DFT results

InGa₃As₄ in Amm2, #38
functional: r2SCAN
lowest optical phonon at the zone centre (negative if imaginary): 48.75 cm⁻¹
mean lattice thermal conductivity at 300 K: 21.66 W/(m K)
mean lattice thermal conductivity at 300 K with a single isotope of each element: 21.89 W/(m K)

Zr₄ON₃F₅ in P2₁/c, #14
functional: HSE06
computed band gap: 3.62 eV